Calculations on hexagonal Ga5La3Pt (P-62m) with DFT (r2SCAN) yield an E_form of -0.81 eV atom⁻¹.
Calculations on the PtTe–monolayer GeS interface with r²SCAN+rVV10 yield a work per unit area to rigidly separate the interface of 0.353 J/m^2, an out-of-plane spacing between the 2D layer and the electrode of 3.22 Å, a WF of the contact of 4.76 eV and a vacuum level (VL) shift due to the added sheet of -0.0111 eV.
Calculations on orthorhombic C5H3BrO2 (Pna21) with hybrid DFT (HSE06) yield a theoretical lowest direct bandgap of 3.87 eV and a theoretical energy gap including spin-orbit interaction of 3.60 eV.
Calculations on hexagonal Cl3CoFr (P63/mmc) with r²SCAN+U+rVV10 yield a magnetic moment of 0.00 μ_B/atom.
Calculations on electrons in SrAg2O2 (I41/amd) with r²SCAN with spin–orbit coupling yield a Seebeck coefficient S at T = 300 K and doping concentration 1e+18 cm⁻³ of -518 uV/K, a Seebeck coefficient S at T = 300 K and doping concentration 1e+19 cm⁻³ of -321 uV/K, a Seebeck coefficient S at T = 300 K and doping concentration 1e+20 cm⁻³ of -136 uV/K and a Seebeck coefficient S at T = 300 K and doping concentration 1e+21 cm⁻³ of -27 uV/K.
With DD-RSH-CAM, we obtain for a Na-for-Ga substitution (Na(Ga)) in beta-Ga2O3 (C2/m) (site 4i at 0.34 0 0.19) a luminescence band width at 300 K for capture of an electron by the defect with charge -1 of 0.74 eV.
With r²SCAN+rVV10, we obtain for orthorhombic GeHfS4 (Cmc21) a specific heat at constant volume at 298 K of 0.352 J/g·K.
With DFT (r2SCAN), we obtain for monoclinic Lu2O7Sn2 (C2/m) a static relative permittivity of 12.9.
With DFT (r2SCAN), we obtain for YNiPt (P-62m) a ρλ figure of merit along the worst transport axis of 28.8 ×10⁻¹⁶ Ω m².
Calculations on tetragonal CuFeMn2N (P4/mmm) with DFT (r2SCAN) yield an E_form of -0.21 eV atom⁻¹.
Calculations on the (110) surface of Ba2TiGe2O8 (P4bm) (ending in GeO over 2 O, from the bulk band edges) with DFT (r2SCAN) yield a conduction band minimum below the vacuum level of 2.35 eV.
With r²SCAN+U shifted to the HSE06 gap, we obtain for rhombohedral Li2MnO6W (R3) a real part of the refractive index at 589 nm with the electric field perpendicular to c of 2.67 and a real part of the refractive index for E ∥ c at 589 nm of 2.76.
With r²SCAN+rVV10, we obtain for CaIn2As2 (P63/mmc) an E_form of -0.77 eV atom⁻¹.
With r²SCAN+rVV10, we obtain for a cubic ZnTe(100)/cubic CdS(100) junction, fit 2 a work of separation of 1.90 J/m^2, a minimum distance across the interface of 2.34 Å and an interface dipole barrier of -0.28 eV.
Calculations on MnGeO2(BO3) (P21/c) with r²SCAN+U yield a density ρ of 3.99 g cm⁻³ and an E_compound − E_competing phases of 141 meV atom⁻¹.
Calculations on triclinic C10H7BF2N2O2 (P-1) with r²SCAN+rVV10 yield a Pugh's ratio B/G of 2.66, a P-wave velocity VP of 3.46 km/s, a vt of 1.73 km/s, a mean sound speed of 1.94 km/s, a Debye characteristic temperature of 271 K and a lower limit of lattice thermal conductivity of 0.85 W/m-K.
With r²SCAN+rVV10, we obtain for monoclinic CrSe3Tl3 (P21/m) a number of electrons in occupied 6s states per Tl atom of 1.8, a centre of gravity of the occupied Tl 6s states with respect to the top of the valence band of -5.32 eV, a number of electrons in occupied 6p states per Tl atom of 1.1, a number of electrons in occupied 3d states per Cr atom of 4.7, a centre of gravity of the occupied Cr 3d states with respect to the top of the valence band of -2.45 eV and a number of electrons in occupied 4p states per Se atom of 4.6.
Calculations on monoclinic BaO6Sr2Te (P21/c) with DFT (r2SCAN) yield an energy separation between the two highest valence bands of 0.00 eV.
With r²SCAN+rVV10, we obtain for the 121Sb nuclear gamma resonance (NGR) spectrum of trigonal RaSb2Sr2 (P-3m1) a Sb isomer shift relative to InSb of 1.32 mm/s, a Sb quadrupole coupling constant of -0.86 mm/s, a principal EFG component Vzz at the Sb site of 1.97 ×10²¹ V/m² and a Sb quadrupolar asymmetry parameter ηQ of 0.00.
With r²SCAN+rVV10, we obtain for the Sb(0001)–monolayer α-In2Se3 (tetrahedral In down) interface a work per unit area to rigidly separate the interface of 0.225 J/m^2, an out-of-plane spacing between the 2D layer and the electrode of 3.53 Å, a WF of the contact of 4.02 eV and a vacuum level (VL) shift due to the added sheet of 1.51 eV.
Calculations on triclinic S2Se2VY (P-1) with r²SCAN+rVV10 yield a hull distance of 134 meV atom⁻¹, a cohesive energy per atom of 4.82 eV atom⁻¹ and a density ρ of 3.91 g cm⁻³.
Calculations on rhombohedral Ga2SSe (R3m) (+1% biaxial strain in the (0001) plane) with r²SCAN+D3(BJ) yield a strain along the (0001) plane normal of -0.540 %.
With DFT (r2SCAN), we obtain for cubic AlMnRh2 (Fm-3m) an optical absorption per unit volume of a small spherical particle in water between 400 and 700 nm of 15 μm²/μm³ and an optical absorption per unit volume of a small spherical particle in water between 700 and 1350 nm of 5.4 μm²/μm³.
Calculations on tetragonal HfS8Si2Ti (I-4m2) (-2.25% uniaxial strain along [100], other dimensions held) with rev-vdW-DF2 yield a ΔE vs. the undeformed cell of 5.431 meV atom⁻¹ and a σ (uniaxial, tension positive) of -3.854 GPa.